β-Ba₃Ge₄ by r2SCAN + SOC => energy separation of the spin-split valence bands 0.00 meV, valence-band spin-splitting strength αv 0.00 eV Å, conduction-band spin splitting 0.00 meV, conduction-band spin-splitting coefficient α 0.00 eV Å
NaNpGeO₅ (C2/c, monoclinic) by r2SCAN shifted to the HSE06 gap => direct-transition absorption onset at α = 1 × 10⁴ cm⁻¹ 3.48 eV, calculated onset–gap separation (E_onset − E_gap) 0.15 eV, direct-transition absorption onset at α = 10 × 10⁴ cm⁻¹ 5.17 eV, absorption coefficient at 589 nm from direct transitions 0.00 per μm, η_max of an ideal 0.5 μm thick solar cell (direct transitions only) 1.2 %